Computed values

Formula	Symmetry	Theory	Remark	Result
LaTiO3	P3m1	DFT-PBEsol	another spin order may be lower	net moment 1.00 μB/formula unit
Gd₁₁Ni₄In₉	Cmmm, No. 65	DFT-r2SCAN	the magnetic order is undecided	total magnetic moment per formula unit 23.08 μB